Calculated properties

At the DFT (r2SCAN) level, Sr3NiZn2Sb4 [Cm] shows a cell volume V of 545.0 Å³, a number of atoms in the cell of 20 and a volume per atom of 27.25 Å³. At the DFT-PBEsol level, SrBiO3 [C2/m] shows a cell volume V (20 atoms) of 310.9 Å³ and a volume per atom of 15.54 Å³.